First-principles data

compound	space group	method	remark	net magnetic moment [μB per atom]
AlCr3V	Cm	DFT-r2SCAN	-	0.00
AgMnP2O8	C2/m	r²SCAN+U	-	0.00
Sn2NbTi	P6/mmm	DFT-r2SCAN	the magnetic order is undecided	0.23
Ca2CN2I2	C2/m	r²SCAN+rVV10	-	0.00